First-principles data

Crystal & Symmetry & Theory & Bulk modulus [GPa] \\
\hline
orthorhombic K$_2$AsH & #63 & r2SCAN & 14 \\
Ti$_3$ZnC$_2$ MAX phase & - & HSE06 & 157 \\
Rb2BaTa2O7 & I4/mmm & r2SCAN & 97 \\
triclinic Cu$_3$(TeO$_3$)Cl$_3$ & #2 & r2SCAN & 36 \\
tetragonal BaCdSbF & #129 & r²SCAN+rVV10 & 46 \\
orthorhombic Ba$_2$Zn$_2$Al & #71 & HSE06 & 27 \\
ScSn2 & I41/amd & r2SCAN & 69 \\
monoclinic Sr$_8$Fe$_3$N$_8$ & #12 & r2SCAN & 66 \\